Simulation summary

LaAsS in Pnma was studied in HSE06 + SOC, where its undoped c-axis Seebeck coefficient at 300 K equals 25 μV/K, its undoped c-axis Seebeck coefficient at 600 K equals 27 μV/K and its undoped c-axis Seebeck coefficient at 900 K equals 22 μV/K. Within HSE06 + SOC, stannite Cu2HgGeS4 in I-42m is found to have an intrinsic Seebeck coefficient along the a axis at 600 K of -595 μV/K, an intrinsic Seebeck coefficient along the a axis at 900 K of -379 μV/K, an undoped c-axis Seebeck coefficient at 600 K of -575 μV/K and an undoped c-axis Seebeck coefficient at 900 K of -371 μV/K. InRhO3 in Pnma was studied in r2SCAN + SOC (remark: The undoped crystal's own electrons and holes change the coefficient by 10 μV/K or more up to 10¹⁹ per cm³ at 900 K, and the second set's often at heavier doping and lower temperature too. Those values, of which some even have their sign reversed, hang on the gap, and on giving electrons and holes the same relaxation time. r2SCAN usually makes a gap too narrow. HSE06 gives these bands a gap of 2.17 eV), where its undoped Seebeck coefficient at 600 K equals -346 μV/K and its undoped Seebeck coefficient at 900 K equals -246 μV/K. tungsten trioxide (WO3) in Cmcm was studied in r2SCAN + SOC, where its intrinsic Seebeck coefficient along the a axis at 900 K equals -359 μV/K, its Seebeck tensor component Sbb at 900 K without doping equals -332 μV/K and its undoped c-axis Seebeck coefficient at 900 K equals -776 μV/K. Within HSE06 + SOC, CdHg2Te2Se in Cmc21 is found to have an intrinsic Seebeck coefficient along the a axis at 300 K of -346 μV/K, an intrinsic Seebeck coefficient along the a axis at 600 K of -190 μV/K, an intrinsic Seebeck coefficient along the a axis at 900 K of -143 μV/K, a Seebeck tensor component Sbb at 300 K without doping of -354 μV/K, a Seebeck tensor component Sbb at 600 K without doping of -189 μV/K and a Seebeck tensor component Sbb at 900 K without doping of -140 μV/K. Within r2SCAN + SOC, SrAg2Ge2 (strontium silver germanide) in I4/mmm (remark: The undoped crystal's own electrons and holes change the coefficient by 10 μV/K or more up to 10²⁰ per cm³ at 300 K, up to 10²¹ at 600 K and up to 10²¹ at 900 K, and the second set's often at heavier doping and lower temperature too. Those values hang on the overlap, and on giving electrons and holes the same relaxation time. r2SCAN can close a real gap) is found to have an undoped Seebeck coefficient at 300 K of 2 μV/K, an undoped Seebeck coefficient at 600 K of 3 μV/K and an undoped Seebeck coefficient at 900 K of 5 μV/K. Within HSE06 + SOC, intermetallic Ba3Sn2 in P43212 is found to have an undoped Seebeck coefficient at 600 K of -232 μV/K and an undoped Seebeck coefficient at 900 K of -141 μV/K. Within r2SCAN + SOC, Au3SbS3 in R3c is found to have an intrinsic Seebeck coefficient along the a axis at 900 K of -502 μV/K and an undoped c-axis Seebeck coefficient at 900 K of -594 μV/K. Bi2O2Se in C2/c was studied in r2SCAN + SOC (remark: The undoped crystal's own electrons and holes change the coefficient by 10 μV/K or more up to 10¹⁸ per cm³ at 900 K, and the second set's often at heavier doping and lower temperature too. Those values hang on the gap, and on giving electrons and holes the same relaxation time. r2SCAN usually makes a gap too narrow. HSE06 gives these bands a gap of 1.41 eV), where its undoped Seebeck coefficient at 600 K equals -566 μV/K and its undoped Seebeck coefficient at 900 K equals -398 μV/K. Ba4Bi2O (barium bismuth oxide) in I4/mmm was studied in r2SCAN + SOC (remark: The undoped crystal's own electrons and holes change the coefficient by 10 μV/K or more up to 10¹⁸ per cm³ at 600 K and up to 10¹⁹ at 900 K, and the second set's often at heavier doping and lower temperature too. Those values hang on the gap, and on giving electrons and holes the same relaxation time. r2SCAN usually makes a gap too narrow. HSE06 gives these bands a gap of 0.48 eV), where its intrinsic Seebeck coefficient along the a axis at 300 K equals 81 μV/K, its intrinsic Seebeck coefficient along the a axis at 600 K equals 43 μV/K, its intrinsic Seebeck coefficient along the a axis at 900 K equals 21 μV/K, its undoped c-axis Seebeck coefficient at 300 K equals -500 μV/K, its undoped c-axis Seebeck coefficient at 600 K equals -350 μV/K and its undoped c-axis Seebeck coefficient at 900 K equals -240 μV/K. Within HSE06 + SOC, barium indate (Ba2In2O5) in P4/mmm is found to have an intrinsic Seebeck coefficient along the a axis at 900 K of -275 μV/K and an undoped c-axis Seebeck coefficient at 900 K of -881 μV/K. BiInSe3 (bismuth indium selenide) in Cmc21 was studied in HSE06 + SOC, where its undoped Seebeck coefficient at 600 K equals -354 μV/K and its undoped Seebeck coefficient at 900 K equals -237 μV/K. Within HSE06 + SOC, CuGeSiP3 in Cm is found to have a Seebeck coefficient S of the undoped material in its most conductive direction at 300 K of -79 μV/K, a Seebeck coefficient S of the undoped material in its most conductive direction at 600 K of -40 μV/K, a Seebeck coefficient S of the undoped material in its most conductive direction at 900 K of -31 μV/K, an undoped Seebeck coefficient along the second-best conducting direction at 300 K of -585 μV/K, an undoped Seebeck coefficient along the second-best conducting direction at 600 K of -187 μV/K and an undoped Seebeck coefficient along the second-best conducting direction at 900 K of -34 μV/K. CuHgInTe3 in Cm was studied in HSE06 + SOC, where its undoped Seebeck coefficient at 300 K equals -439 μV/K, its undoped Seebeck coefficient at 600 K equals -223 μV/K and its undoped Seebeck coefficient at 900 K equals -152 μV/K. Within r2SCAN + SOC, RbNdTe2 (rubidium neodymium telluride) in R-3m is found to have an intrinsic Seebeck coefficient along the a axis at 900 K of -49 μV/K and an undoped c-axis Seebeck coefficient at 900 K of -537 μV/K. BaIn2As2 in P2/m was studied in r2SCAN + SOC (remark: The undoped crystal's own electrons and holes change the coefficient by 10 μV/K or more up to 10¹⁸ per cm³ at 600 K and up to 10¹⁹ at 900 K, and the second set's often at heavier doping and lower temperature too. Those values hang on the gap, and on giving electrons and holes the same relaxation time. r2SCAN usually makes a gap too narrow. HSE06 gives these bands a gap of 0.67 eV), where its undoped Seebeck coefficient at 300 K equals -375 μV/K, its undoped Seebeck coefficient at 600 K equals -218 μV/K and its undoped Seebeck coefficient at 900 K equals -153 μV/K. Within r2SCAN + SOC, holmium trihydride (HoH3) in P-3c1 (remark: The undoped crystal's own electrons and holes change the coefficient by 10 μV/K or more up to 10¹⁹ per cm³ at 300 K, up to 10¹⁹ at 600 K and up to 10²⁰ at 900 K, and the second set's often at heavier doping and lower temperature too. Those values hang on the gap, and on giving electrons and holes the same relaxation time. r2SCAN usually makes a gap too narrow. In the DFT code and without spin-orbit coupling, HSE06 gives these bands a gap of 0.18 eV) is found to have an intrinsic Seebeck coefficient along the a axis at 300 K of 2 μV/K, an intrinsic Seebeck coefficient along the a axis at 600 K of 4 μV/K, an intrinsic Seebeck coefficient along the a axis at 900 K of 4 μV/K, an undoped c-axis Seebeck coefficient at 300 K of 25 μV/K, an undoped c-axis Seebeck coefficient at 600 K of 28 μV/K and an undoped c-axis Seebeck coefficient at 900 K of 28 μV/K. Within r2SCAN + SOC, TaRhGe in Pnma (remark: The undoped crystal's own electrons and holes change the coefficient by 10 μV/K or more up to 10²¹ per cm³ at 300 K, up to 10²¹ at 600 K and up to 10²¹ at 900 K, and the second set's often at heavier doping and lower temperature too. Those values hang on the overlap, and on giving electrons and holes the same relaxation time. HSE06 gives these bands no gap) is found to have an intrinsic Seebeck coefficient along the a axis at 300 K of 26 μV/K, an intrinsic Seebeck coefficient along the a axis at 600 K of 26 μV/K, an intrinsic Seebeck coefficient along the a axis at 900 K of 21 μV/K, a Seebeck tensor component Sbb at 300 K without doping of 15 μV/K, a Seebeck tensor component Sbb at 600 K without doping of 4 μV/K and a Seebeck tensor component Sbb at 900 K without doping of -4 μV/K. 2H-WS2 in P63/mmc was studied in HSE06 + SOC, where its intrinsic Seebeck coefficient along the a axis at 900 K equals -203 μV/K. BaGe in Cmcm was studied in r2SCAN + SOC (remark: The undoped crystal's own electrons and holes change the coefficient by 10 μV/K or more up to 10²⁰ per cm³ at 300 K, up to 10²¹ at 600 K and up to 10²¹ at 900 K, and the second set's often at heavier doping and lower temperature too. Those values, of which some even have their sign reversed, hang on the overlap, and on giving electrons and holes the same relaxation time. r2SCAN can close a real gap. HSE06 gives these bands no gap), where its undoped Seebeck coefficient at 300 K equals -9 μV/K, its undoped Seebeck coefficient at 600 K equals -13 μV/K and its undoped Seebeck coefficient at 900 K equals -19 μV/K. Cs3AuGe4 (cesium gold germanide) in Pmmn was studied in r2SCAN + SOC (remark: The undoped crystal's own electrons and holes change the coefficient by 10 μV/K or more up to 10¹⁸ per cm³ at 900 K, and the second set's often at heavier doping and lower temperature too. Those values hang on the gap, and on giving electrons and holes the same relaxation time. r2SCAN usually makes a gap too narrow. HSE06 gives these bands a gap of 1.24 eV), where its intrinsic Seebeck coefficient along the a axis at 600 K equals -454 μV/K, its intrinsic Seebeck coefficient along the a axis at 900 K equals -383 μV/K, its Seebeck tensor component Sbb at 600 K without doping equals -927 μV/K, its Seebeck tensor component Sbb at 900 K without doping equals -640 μV/K, its undoped c-axis Seebeck coefficient at 600 K equals 303 μV/K and its undoped c-axis Seebeck coefficient at 900 K equals 246 μV/K. Rb2Pt3S4 (rubidium platinum sulfide) in Fmmm was studied in r2SCAN + SOC, where its undoped Seebeck coefficient at 900 K equals -435 μV/K. LaZnSn in P63/mmc was studied in HSE06 + SOC, where its intrinsic Seebeck coefficient along the a axis at 300 K equals -16 μV/K, its intrinsic Seebeck coefficient along the a axis at 600 K equals -29 μV/K, its intrinsic Seebeck coefficient along the a axis at 900 K equals -36 μV/K, its undoped c-axis Seebeck coefficient at 300 K equals -22 μV/K, its undoped c-axis Seebeck coefficient at 600 K equals -36 μV/K and its undoped c-axis Seebeck coefficient at 900 K equals -44 μV/K. Within HSE06 + SOC, Ga4GeSb2Te in I-42m is found to have an undoped Seebeck coefficient at 600 K of -287 μV/K and an undoped Seebeck coefficient at 900 K of -210 μV/K. cesium tellurium iodide (Cs2TeI6) in Fm-3m was studied in r2SCAN + SOC (remark: The undoped crystal's own electrons and holes change the coefficient by 10 μV/K or more up to 10¹⁸ per cm³ at 900 K, and the second set's often at heavier doping and lower temperature too. Those values hang on the gap, and on giving electrons and holes the same relaxation time. r2SCAN usually makes a gap too narrow. HSE06 gives these bands a gap of 1.58 eV), where its undoped Seebeck coefficient at 900 K equals -562 μV/K. Within HSE06 + SOC, HgIn2S4 in Fd-3m is found to have an undoped Seebeck coefficient at 900 K of -628 μV/K. Within r2SCAN + SOC, Sr3GeO in Imma (remark: The undoped crystal's own electrons and holes change the coefficient by 10 μV/K or more up to 10¹⁸ per cm³ at 600 K and up to 10¹⁹ at 900 K, and the second set's often at heavier doping and lower temperature too. Those values hang on the gap, and on giving electrons and holes the same relaxation time. r2SCAN usually makes a gap too narrow. HSE06 gives these bands a gap of 0.56 eV) is found to have an undoped c-axis Seebeck coefficient at 300 K of 105 μV/K, an undoped c-axis Seebeck coefficient at 600 K of 20 μV/K and an undoped c-axis Seebeck coefficient at 900 K of 6 μV/K. Within HSE06 + SOC, As2Te2S in P-1 is found to have a Seebeck coefficient S of the undoped material in its most conductive direction at 600 K of -550 μV/K, a Seebeck coefficient S of the undoped material in its most conductive direction at 900 K of -413 μV/K, an undoped Seebeck coefficient along the second-best conducting direction at 600 K of 273 μV/K, an undoped Seebeck coefficient along the second-best conducting direction at 900 K of 205 μV/K, an intrinsic thermopower along the third most conductive direction at 600 K of -200 μV/K and an intrinsic thermopower along the third most conductive direction at 900 K of -99 μV/K. NaAlGe (sodium aluminum germanide) in P4/nmm was studied in r2SCAN + SOC (remark: The undoped crystal's own electrons and holes change the coefficient by 10 μV/K or more up to 10²⁰ per cm³ at 300 K, up to 10²¹ at 600 K and up to 10²¹ at 900 K, and the second set's often at heavier doping and lower temperature too. Those values hang on the overlap, and on giving electrons and holes the same relaxation time. r2SCAN can close a real gap. HSE06 gives these bands no gap), where its intrinsic Seebeck coefficient along the a axis at 300 K equals 35 μV/K, its intrinsic Seebeck coefficient along the a axis at 600 K equals 51 μV/K, its intrinsic Seebeck coefficient along the a axis at 900 K equals 50 μV/K, its undoped c-axis Seebeck coefficient at 300 K equals 63 μV/K, its undoped c-axis Seebeck coefficient at 600 K equals 86 μV/K and its undoped c-axis Seebeck coefficient at 900 K equals 56 μV/K. wurtz-stannite AgCd2GaSe4 in Pmn21 was studied in HSE06 + SOC, where its intrinsic Seebeck coefficient along the a axis at 900 K equals -685 μV/K, its Seebeck tensor component Sbb at 900 K without doping equals -587 μV/K and its undoped c-axis Seebeck coefficient at 900 K equals -690 μV/K. ordered Mg0.5Hg0.5Te in P-4m2 was studied in HSE06 + SOC, where its undoped Seebeck coefficient at 600 K equals -665 μV/K and its undoped Seebeck coefficient at 900 K equals -432 μV/K. Within HSE06 + SOC, ZnCu2SiTeSe3 in Cm is found to have a Seebeck coefficient S of the undoped material in its most conductive direction at 900 K of -238 μV/K, an undoped Seebeck coefficient along the second-best conducting direction at 900 K of -449 μV/K and an intrinsic thermopower along the third most conductive direction at 900 K of -647 μV/K.